Computed values

RbAg2Hg2F7 (Immm) by r2SCAN shifted to the HSE06 gap => refractive index at long wavelengths 1.72, electronic permittivity 2.96, refractive index at 589 nm 1.78, birefringence at long wavelengths 0.057, birefringence at 589 nm 0.082, onset of direct absorption at 1 per μm 2.51 eV
Rb2GeSe3 (C2/m) by r2SCAN+rVV10 shifted to the HSE06 gap => refractive index at long wavelengths 2.08, electronic permittivity 4.34, refractive index at 589 nm 2.20, birefringence at long wavelengths 0.118, birefringence at 589 nm 0.131, onset of direct absorption at 1 per μm 2.82 eV